DFT results

Q: What does r2SCAN give for intermetallic PdCu2Zn4 [I4/mmm, no. 139]?
A: The field gradient Vzz (Pd) is 5.31 ×10²¹ V/m², the field gradient's asymmetry (Pd) is 0.00, the quadrupole coupling size (Pd) is 84.7 MHz, the highest NQR line (Pd) is 25.4 MHz, the field gradient Vzz (Cu) is 1.90 ×10²¹ V/m² and the field gradient's asymmetry (Cu) is 0.14.

Q: What does r2SCAN give for intermetallic Co2MnGa [P4/mmm, no. 123]?
A: The field gradient Vzz (Co) is 2.82 ×10²¹ V/m², the field gradient's asymmetry (Co) is 0.57, the quadrupole coupling size (Co) is 28.6 MHz, the highest NQR line (Co) is 5.92 MHz, the field gradient Vzz (Mn) is -2.14 ×10²¹ V/m² and the field gradient's asymmetry (Mn) is 0.00.

Q: What does r2SCAN give for Li2TlAlO4 (lithium thallium aluminum oxide) [I-42m, no. 121]?
A: The field gradient Vzz (Al) is 0.043 ×10²¹ V/m², the field gradient's asymmetry (Al) is 0.00, the quadrupole coupling size (Al) is 0.153 MHz, the highest NQR line (Al) is 0.046 MHz, the field gradient Vzz (O) is 8.61 ×10²¹ V/m² and the field gradient's asymmetry (O) is 0.36.

Q: What does r2SCAN give for Ti3FePt12 [P4/mmm]?
A: The field gradient Vzz (Fe) is 0.97 ×10²¹ V/m² and the field gradient's asymmetry (Fe) is 0.78.

Task: estimate the r2SCAN result for intermetallic Y5Ru [C2/m, no. 12].
Answer: field gradient Vzz (Ru) -5.66 ×10²¹ V/m², field gradient's asymmetry (Ru) 0.50, quadrupole coupling size (Ru) 62.9 MHz and highest NQR line (Ru) 18.1 MHz

Task: estimate the r2SCAN result for warwickite-type MgScO(BO3).
Answer: field gradient Vzz (Mg) -1.18 ×10²¹ V/m², field gradient's asymmetry (Mg) 0.89, quadrupole coupling size (Mg) 5.68 MHz, highest NQR line (Mg) 1.53 MHz, field gradient Vzz (Sc) 4.44 ×10²¹ V/m² and field gradient's asymmetry (Sc) 0.37

Q: What does r2SCAN give for Sr2IrAuN [P4/mmm]?
A: The field gradient Vzz (Sr) is -9.12 ×10²¹ V/m², the field gradient's asymmetry (Sr) is 0.21, the quadrupole coupling size (Sr) is 67.3 MHz, the highest NQR line (Sr) is 11.2 MHz, the field gradient Vzz (N) is -4.18 ×10²¹ V/m² and the field gradient's asymmetry (N) is 0.00.

Task: estimate the r2SCAN result for intermetallic YCuGa2 [Cmcm, no. 63].
Answer: field gradient Vzz (Y) 3.23 ×10²¹ V/m², field gradient's asymmetry (Y) 0.03, field gradient Vzz (Cu) 0.63 ×10²¹ V/m², field gradient's asymmetry (Cu) 0.47, quadrupole coupling size (Cu) 3.36 MHz and highest NQR line (Cu) 1.74 MHz

Task: estimate the r2SCAN result for Cd1 Ce2 N2 Se2 [P42/nmc, no. 137].
Answer: field gradient Vzz (Ce) 14.8 ×10²¹ V/m², field gradient's asymmetry (Ce) 0.04, field gradient Vzz (Cd) -4.67 ×10²¹ V/m², field gradient's asymmetry (Cd) 0.00, field gradient Vzz (N) 0.43 ×10²¹ V/m² and field gradient's asymmetry (N) 0.18

Q: What does r2SCAN give for Fe5Al4 [I4/mmm]?
A: The field gradient Vzz (Al) is -1.06 ×10²¹ V/m², the field gradient's asymmetry (Al) is 0.09, the quadrupole coupling size (Al) is 3.75 MHz and the highest NQR line (Al) is 1.12 MHz.

Q: What does r2SCAN give for BaPdPtGa3 [Cmcm]?
A: The field gradient Vzz (Ba) is 1.79 ×10²¹ V/m², the field gradient's asymmetry (Ba) is 0.13, the quadrupole coupling size (Ba) is 10.2 MHz, the highest NQR line (Ba) is 5.13 MHz, the field gradient Vzz (Pd) is 3.51 ×10²¹ V/m² and the field gradient's asymmetry (Pd) is 0.98.

Task: estimate the r2SCAN result for Fe2NiP (iron nickel phosphide) [I-4, no. 82].
Answer: field gradient Vzz (Ni) 3.06 ×10²¹ V/m², field gradient's asymmetry (Ni) 0.45, quadrupole coupling size (Ni) 12.0 MHz, highest NQR line (Ni) 6.19 MHz, field gradient Vzz (P) -2.19 ×10²¹ V/m² and field gradient's asymmetry (P) 0.89